DFT results

Compound, Symmetry, Functional, Result
Pt10SnGe, P-1, DFT (PBEsol), unit cell volume 184.7 Å³; number of atoms in the cell 12
Cr6FeCoB4, Amm2, DFT (r2SCAN), unit cell volume (24 atoms) 214.8 Å³